Calculated properties

We ran r²SCAN with the coupling to phonons on fluorite-type niobium dihydride (space group No. 225) (spin-orbit: if heavy) and found that its γ (r2SCAN, with SOC correction if any) is 3.12 mJ/(mol K²).
We ran r²SCAN with the coupling to phonons on Nb2BN (space group Cmcm) (spin-orbit: if heavy) and found that its γ (r2SCAN, with SOC correction if any) is 4.22 mJ/(mol K²).
We ran r²SCAN with the coupling to phonons on Cu₃HSi (space group No. 221) (spin-orbit: if heavy) and found that its γ (r2SCAN, with SOC correction if any) is 3.98 mJ/(mol K²).
When Pr4GaSe3 (space group Pm-3m) is calculated with r²SCAN with the coupling to phonons, the γ (r2SCAN, with SOC correction if any) is 5.00 mJ/(mol K²).
We ran r²SCAN with the coupling to phonons on NbSiV₂ (space group No. 131) (spin-orbit: if heavy) and found that its γ (r2SCAN, with SOC correction if any) is 22.39 mJ/(mol K²).
When RuSiTc (space group No. 107) (spin-orbit: if heavy) is calculated with r²SCAN with the coupling to phonons, the γ (r2SCAN, with SOC correction if any) is 7.79 mJ/(mol K²).
We ran r²SCAN with the coupling to phonons on C₃TiV₂ (space group No. 164) (spin-orbit: if heavy) and found that its γ (r2SCAN, with SOC correction if any) is 11.09 mJ/(mol K²).
In experiments on IrV3 (Pm-3n), the superconducting temperature is 1.7 K (A15). We ran Eliashberg theory (on r²SCAN's linear response, with PBEsol's spin-orbit correction) on A15 IrV₃ and found that its γ (r2SCAN, with SOC correction if any) is 4.95 mJ/(mol K²), its anisotropic Migdal–Eliashberg critical temperature Tc (r²SCAN, SOC-corrected where applicable) is 0.0 K, its electron-phonon coupling constant is 0.23, its Tc (isotropic Migdal–Eliashberg) is 0.0 K, its λ⟨ω²⟩ (r2SCAN, with any SOC correction) is 185 meV² and its logarithmic moment ω_log of the Eliashberg spectral function at the r2SCAN level, after any spin-orbit correction is 25.6 meV.